With r2SCAN meta-GGA, we obtain for Ho2Ni3Si5 (Ibam, No. 72) a unit cell volume of 587.6 Å³, a number of formula units Z of 4 and a volume per atom of 14.69 Å³.

Calculations on KLiMgS2 (I-4m2) with LAK yield a unit cell volume of 221.6 Å³, a number of atoms in the cell of 10 and a volume per atom of 22.16 Å³.

With r2SCAN+D3(BJ), we obtain for Cd5Se4Te (I-4, No. 82) a unit cell volume (20 atoms) of 590.6 Å³.

Calculations on CuScTe2 (P3m1, No. 156) with r2SCAN+rVV10 yield a unit cell volume of 102.2 Å³ and a number of atoms in the cell of 4.

With r2SCAN meta-GGA, we obtain for Ga2S3 (Cm, No. 8) a unit cell volume (20 atoms) of 481.3 Å³.

Calculations on CrPd2Cu (Fmmm, No. 69) with DFT (PBEsol) (remark: doubtful: it relaxed to a cell whose proportions differ from the given one's by over 8%) yield a unit cell volume of 216.1 Å³ and a number of formula units Z of 4.

With SevenNet-l3i5 (machine-learned potential), we obtain for BaYF5 (P4/mmm, No. 123) a unit cell volume (7 atoms) of 103.4 Å³.

With PBE0, we obtain for α-Sn a unit cell volume of 280.4 Å³ and a number of atoms in the cell of 8.

With DFT (PBEsol), we obtain for BaSrCuAs2 (Cmc2_1, No. 36) a unit cell volume of 539.9 Å³ and a number of atoms in the cell of 20.

Calculations on TiMo4Fe3 (R-3m, No. 166) with DFT (PBEsol) yield a unit cell volume (hexagonal axes) of 325.7 Å³, a number of atoms in the cell of 24 and a volume per atom of 13.57 Å³.

Calculations on Ba3Ti2O7 (I4/mmm, No. 139) with HSE06 hybrid DFT yield a unit cell volume (24 atoms) of 339.0 Å³.

With PET-OMAD-S+D3(BJ) (machine-learned potential), we obtain for Ga2Se2S (Cm, No. 8) a unit cell volume of 416.5 Å³ and a number of atoms in the cell of 20.